CuCoSnSe4 in Imma, no. 74 was studied in r2SCAN, where its cell volume equals 584.7 Å³ and its number of formula units Z equals 4.
Within rev-vdW-DF2, GaB3N2P2 in P-6m2, no. 187 is found to have a cell volume of 111.1 Å³ and a number of atoms in the cell of 8.
Sn3SSeTe in Imm2 was studied in HSE06, where its cell volume equals 342.1 Å³, its number of formula units Z equals 2 and its volume per atom equals 28.51 Å³.
RbNaZnS2 in C2/c, no. 15 was studied in r2SCAN+D4+SOC, where its cell volume (20 atoms) equals 502.0 Å³.